Simulation summary

Nb₆Zn₇ (R3̄m) by r2SCAN => compression modulus 162 GPa
Ni₂PtO₄ (Cmmm) by r2SCAN+U => compression modulus 141 GPa
platinum digermanide (Fm3̄m) by r2SCAN => compression modulus 130 GPa
FeAlGe (P4₂/mmc) by r2SCAN => compression modulus 104 GPa
Zr₂TiO₃ (P6̄) by r2SCAN => compression modulus 210 GPa
ordered Ge₀.₆₂₅Si₀.₃₇₅O₂ (P3₁21) by r2SCAN => compression modulus 43 GPa
Y₉In₃C₂ (P3̄m1) by r2SCAN => compression modulus 66 GPa
(O₂)SnF₅ (C2) by r2SCAN+rVV10 => compression modulus 28 GPa
NiTaO₄ (I4₁md) by r2SCAN+U => compression modulus 190 GPa
RbAlO2 (Fd-3m) by r2SCAN => compression modulus 101 GPa
Cs₂Hg₂Te₃ (C2/m) by PET-OMat-S (machine-learned potential) => compression modulus 11 GPa
Cu₅GeP (P4/mmm) by r2SCAN => compression modulus 137 GPa
LaFeF₆ (R3̄) by r2SCAN+U => compression modulus 89 GPa
ZrTaAl6 (P4/mmm) by r2SCAN => compression modulus 125 GPa
CaCu₂Al₃ (P6/mmm) by r2SCAN => compression modulus 89 GPa
K₂HfO₃ (Pnma) by PBEsol => compression modulus 50 GPa